Computed values

InPd2Pt (P4/mmm)
functional: r2SCAN+SOC
calculated band gap: 0.00 eV